First-principles data

Within r²SCAN+rVV10, Cmcm ScSi(001) on a P63mc GaN(10-10) substrate (remark: this method failed a lab check: work of separation) is found to have a work of separation of 1.92 J/m².

Within r²SCAN+rVV10, P4/mmm CoPt(100) on Cmcm NaAlF4(010) (remark: this method failed a lab check: work of separation) is found to have a work of separation of 0.580 J/m².

Within r²SCAN+rVV10, P-1 HfZrO4(001) [baddeleyite (001)] on P42/nmc ZrO2(001) is found to have a work of separation of 3.39 J/m², a shortest distance across of 2.14 Å and an interface dipole of 0.0893 eV.

Within r²SCAN+rVV10, P42/mnm RuO2(110) on a P4/nmm SnO(001) substrate (remark: this method failed a lab check: work of separation) is found to have a work of separation of 1.28 J/m².

Within r²SCAN+rVV10, Pnma IrSi(010) on a P-4m2 AlInP2(100) [zincblende (110)] substrate (remark: this method failed a lab check: work of separation) is found to have a work of separation of 2.12 J/m².

Within r²SCAN+rVV10, P-6m2 MoP(10-11) on a Pm-3m SrMg(100) substrate is found to have a work of separation of 2.56 J/m², a shortest distance across of 2.48 Å and a contact potential of 0.83 eV.

Within r²SCAN+rVV10, Al3Sc(111)/CoSi(001) (remark: this method failed its lab check) is found to have a work of separation of 3.03 J/m², a work of adhesion (at most twice the metal's surface energy) of 3.00 J/m² and a contact angle of 0 degrees.

Pm-3m CoGa(110) on Fm-3m MgO(100) was studied in r²SCAN+rVV10 (remark: this method failed a lab check: work of separation), where its work of separation equals 0.599 J/m².

Within r²SCAN+rVV10, P63mc ZnO(10-10) on a C2/m AlNbO4(001) substrate is found to have a work of separation of 1.12 J/m², a shortest distance across of 1.96 Å and an interface dipole of -0.0418 eV.

Fm-3m MgO(100) on a Fm-3m NiO(100) substrate was studied in r²SCAN+rVV10, where its work of separation equals 2.64 J/m², its shortest distance across equals 2.09 Å and its interface dipole equals -1.01 eV.

Pm-3n V3Ge(100) on a Fm-3m TiN(100) substrate was studied in r²SCAN+rVV10, where its work of separation equals 2.67 J/m², its shortest distance across equals 1.92 Å and its contact potential equals 0.770 eV.

Fm-3m ThO2(111) on a R-3m YOF(0001) substrate was studied in r²SCAN+rVV10, where its work of separation equals 1.49 J/m², its shortest distance across equals 2.48 Å and its interface dipole equals -0.475 eV.

Within r²SCAN+rVV10, Fm-3m Ac(110) on a P-4m2 Ga2AsP(100) [zincblende (110)] substrate, fit 4 (remark: this method failed a lab check: work of separation) is found to have a work of separation of 2.00 J/m².

P63/mmc InSe(0001) on a R-3m La2GeI2(0001) substrate was studied in r²SCAN+rVV10, where its work of separation equals 0.19 J/m², its shortest distance across equals 3.77 Å and its interface dipole equals 0.02 eV.

Fm-3m Co(110) on a Cmcm CaAg(001) substrate was studied in r²SCAN+rVV10, where its work of separation equals 2.36 J/m², its shortest distance across equals 2.54 Å and its contact potential equals 1.48 eV.

Within r²SCAN+rVV10, P63/mmc Cd(0001) on a P-1 CaGe2O5(10-1) substrate (remark: this method failed a lab check: work of separation) is found to have a work of separation of 0.95 J/m².